formula & symmetry & theory & result \\
\hline
InGaAl2B2P6 & P1 & PBEsol & unit cell volume 212.6 Å³; number of atoms in the cell 12; volume per atom 17.71 Å³ \\
orthorhombic Ti-Ta-W-Al compound TiTaWAl & Pmmm & PBEsol & volume of the conventional unit cell 64.03 Å³; number of atoms in the cell 4 \\
rhombohedral sodium calcium nitride NaCa2N & R-3m & r2SCAN+rVV10 & cell volume (hexagonal axes) 321.0 Å³; number of formula units Z 3 \\
rhombohedral cesium rubidium thallium chloride CsRb2TlCl6 & R3 & HSE06 & unit cell volume (hexagonal axes) 1142 Å³; number of formula units Z 3 \\
tetragonal MgTaCN & P4/mmm & r2SCAN & unit cell volume 42.20 Å³; number of formula units Z 1 \\
LaO2 & Immm & SevenNet-0+D3(BJ) (machine-learned potential) & unit cell volume 193.8 Å³; number of formula units Z 4 \\
Li3AgBi4Zr2O8Se4 & C222 & r2SCAN & cell volume V 697.5 Å³; number of atoms in the cell 44; volume per atom 15.85 Å³ \\
SiO2 & I-42d & r2SCAN & conventional cell volume 178.9 Å³; number of atoms in the cell 12; volume per atom 14.91 Å³ \\
trigonal Al5InSb2As4 & P3m1 & r2SCAN & cell volume 310.9 Å³; number of formula units Z 1; volume per atom 25.90 Å³ \\
hexagonal Zr-Sn compound Zr5Sn3 & P6_3/mcm & PBEsol & volume of the unit cell 353.4 Å³; number of atoms in the cell 16 \\
Cu2RuO5 & P1 & r2SCAN & cell volume 162.4 Å³; number of formula units Z 2 \\
hexagonal cesium selenide Cs2Se & P6_3/mmc & PET-MAD-S 1.6 (machine-learned potential) & conventional cell volume 245.7 Å³; number of formula units Z 2; volume per atom 40.95 Å³ \\